We ran r2SCAN on Cu4ZrTe4 (P-43m) and found that its unit cell volume is 224.5 Å³, its number of formula units Z is 1 and its volume per atom is 24.95 Å³.
When titanium nitride fluoride (Pbcm) is calculated with r2SCAN, the cell volume is 124.7 Å³ and the number of atoms in the cell is 12.
We ran PBE on wurtzite beryllium sulphide and found that its volume of the unit cell is 58.46 Å³ and its number of formula units Z is 2.
We ran r2SCAN on MgPdCu3Bi (R3m) and found that its unit cell volume (hexagonal axes, Z = 3) is 284.6 Å³.